{"formula": "C6H6CaCl2N2O", "sg": "Pc, no. 7", "xc": "r2SCAN+rVV10", "mean net atomic charge of Ca from Bader analysis [e]": 1.61, "mean net atomic charge of C from Bader analysis [e]": 0.43, "mean net atomic charge of O from Bader analysis [e]": -1.28, "mean net atomic charge of N from Bader analysis [e]": -1.34, "mean net atomic charge of H from Bader analysis [e]": 0.23, "mean net atomic charge of Cl from Bader analysis [e]": -0.80}
{"formula": "Ca3MgO", "sg": "Pm-3m, no. 221", "xc": "SevenNet-l3i5 (machine-learned potential)", "bulk modulus [GPa]": 31}
{"formula": "BaMg9In3", "sg": "C2/m, no. 12", "xc": "r2SCAN meta-GGA", "width of the hyperbolic frequency range [eV]": 0.00, "average interband ε₂ between 800 and 2500 nm": 63}
{"formula": "quadruple perovskite CaCu3Mn4O12", "sg": "Im-3, no. 204", "case": "at 600 kelvin", "xc": "r2SCAN+U", "median phonon group velocity (heat-carrying modes) [km/s]": 4.1}
{"formula": "CuGeTeO6", "sg": "C2/c", "xc": "HSE06 hybrid DFT", "clamped-ion dielectric permittivity ε(∞)": 3.92, "refractive index": 1.98, "birefringence": 0.135, "normal-incidence reflectance below the band gap": 0.108, "α_e [Å³ per formula unit]": 11.5}
{"formula": "LiNbCl6 (lithium hexachloroniobate)", "sg": "R-3, no. 148", "case": "Mo on the Nb site", "xc": "r2SCAN+rVV10 with HSE06 band edges", "remark": "The perfect crystal gains by a distortion that a defect or a carrier set off in another calculation, so it is probably unstable at 0 K, and these numbers are for the undistorted form", "number of singly occupied orbitals in the +1 charge state": 0.00, "number of singly occupied orbitals in the 0 charge state": 1, "number of singly occupied orbitals in the -1 charge state": 2}
{"formula": "Ti(NO3)4", "sg": "P21/c", "xc": "GW (G₀W₀@r2SCAN)", "computed bandgap [eV]": 6.10}
{"formula": "In7GaGeP7", "sg": "P1, no. 1", "case": "closely spaced dopants", "xc": "DFT (PBEsol)", "binding energy E_b of the defect pair (negative for attraction) [eV]": -0.388}
{"formula": "Cs2MoCl4Br2", "sg": "I4/mmm, no. 139", "xc": "DFT-LDA", "mean density of states in a window of roughly ±0.2 eV centred on E_F [states/eV per atom]": 0.623, "spin polarization near E_F [%]": 99.92, "largest local magnetic moment (spin contribution) [Bohr magnetons]": 1.529}
{"formula": "TiBr2 (titanium dibromide)", "sg": "P-3m1, no. 164", "xc": "HSE06 hybrid DFT", "maximum absolute site-projected moment within Ti spheres [Bohr magnetons]": 1.60}
{"formula": "NH4Sb(PO4)F·H2O", "sg": "P-1, no. 2", "xc": "r2SCAN+rVV10", "formation energy per atom [eV/atom]": -1.44}
{"formula": "Pd3PtSb", "sg": "C2/m", "xc": "r2SCAN meta-GGA", "formation energy per atom [eV/atom]": -0.28}
{"formula": "Rh2Ga9", "sg": "P21/c", "xc": "r2SCAN meta-GGA", "EFG V_zz (Rh) [×10²¹ V/m²]": -1.42, "η of the EFG at Rh": 0.85}
{"formula": "GaO", "sg": "Aea2", "xc": "r2SCAN meta-GGA", "net spin moment [Bohr magnetons per atom]": 0.00}
{"formula": "TlAuGeTe3", "sg": "Cmcm, no. 63", "xc": "r2SCAN meta-GGA", "net spin moment [Bohr magnetons per atom]": 0.00}
{"formula": "Nb2CrMn", "sg": "P4/mmm, no. 123", "xc": "r2SCAN meta-GGA", "EFG V_zz (Nb) [×10²¹ V/m²]": 0.05, "η of the EFG at Nb": 0.00, "magnitude of the Nb quadrupole coupling constant [MHz]": 0.397, "maximum niobium nuclear quadrupole resonance (NQR) frequency [MHz]": 0.066, "EFG V_zz (Cr) [×10²¹ V/m²]": 1.15, "η of the EFG at Cr": 0.00}
{"formula": "Ti4Mo3Ir", "sg": "Pmmm", "xc": "r2SCAN meta-GGA", "perceptual lightness L*": 80, "CIELAB a*": 0.00, "CIELAB b* (+ yellow, − blue)": 3, "C* value in CIELAB color space": 3}
{"formula": "Rb2RuBrCl5", "sg": "I4mm, no. 107", "xc": "r2SCAN+rVV10 shifted to the HSE06 gap", "computed E_onset − E_g [eV]": 0.10, "direct absorption onset at α = 10 μm⁻¹ [eV]": 1.92, "direct optical absorption coefficient α at λ = 589 nm [per μm]": 1.3, "maximum theoretical PV efficiency for a 0.5-micrometer-thick absorber (direct absorption only) [%]": 19.1}
{"formula": "Cd(0001)/1L-InSe contact", "xc": "r2SCAN+rVV10", "unrelaxed interfacial cleavage energy [J m⁻²]": 0.379, "vertical distance between the monolayer and the surface [Å]": 3.263, "WF of the contact [eV]": 3.891, "change in E_vac after adding the 2D layer [eV]": 0.269}
{"formula": "TlEu(CO3)2", "sg": "C2/c, no. 15", "xc": "r2SCAN meta-GGA", "volume per atom [Å³/atom]": 14.1}
{"formula": "MnSc2O4", "sg": "Fd-3m, no. 227", "xc": "r2SCAN+U", "max. atomic-sphere spin moment m_s [Bohr magnetons]": 4.12}
{"formula": "K2PbMgO4", "sg": "P2/m", "xc": "r2SCAN meta-GGA", "convex hull distance ΔE_hull [meV per atom]": 37, "cohesive energy per atom [eV/atom]": 3.96, "density [g/cm3]": 5.45, "DFT+SOC formation energy [eV/atom]": -1.728}
{"formula": "FeSi4As4", "sg": "P1", "case": "Sn on As's site, site 1a at 0.33 0.23 0.77", "xc": "r2SCAN with HSE06 band edges", "(0/-) acceptor level above the valence band [eV]": 0.95, "(0/-) acceptor level below the conduction band [eV]": 0.79}
{"formula": "MgScZr2C", "sg": "P4/mmm", "xc": "SCAN", "mean density of states in a window of roughly ±0.2 eV centred on E_F [states/eV per atom]": 0.506}
{"formula": "Au2RhIn", "sg": "I-4m2, no. 119", "xc": "r2SCAN meta-GGA", "density of states at the Fermi level [per eV per atom]": 0.30}
{"formula": "CoVTe4", "sg": "P2/m, no. 10", "xc": "r2SCAN+rVV10", "max. atomic-sphere spin moment m_s [Bohr magnetons]": 1.70}
{"formula": "CuTe5", "sg": "Cmmm, no. 65", "xc": "DFT (PBEsol)", "mean density of states in a window of roughly ±0.2 eV centred on E_F [states/eV per atom]": 0.413}
{"formula": "YBiO2I2", "sg": "P4mm", "xc": "HSE06+D3(BJ)", "volume per atom [Å³/atom]": 22.8}
{"formula": "K3RbZnAs2", "sg": "R3m, no. 160", "xc": "r2SCAN meta-GGA", "lowest optical phonon frequency at Γ (imaginary shown as negative) [cm⁻¹]": 36.96}
{"formula": "Hf2IrN2", "sg": "I4/mmm, no. 139", "xc": "r2SCAN meta-GGA", "mean net atomic charge of Hf from Bader analysis [e]": 2.15, "mean net atomic charge of Ir from Bader analysis [e]": -0.76, "mean net atomic charge of N from Bader analysis [e]": -1.76}
{"formula": "Na2UO4 (sodium monouranate)", "sg": "P2/m, no. 10", "xc": "r2SCAN+rVV10", "formation energy per atom [eV/atom]": -2.79, "observed": "Na2UO4 (α, Pbam): formation enthalpy = -1897.7 kJ/mol, or -2.8098 eV/atom (298 K, recommended average of five determinations, solution calorimetry)"}
{"formula": "Sr3TiO5", "sg": "P4/ncc, no. 130", "xc": "r2SCANh", "computed minimum direct band gap [eV]": 4.67, "density [g/cm3]": 4.51}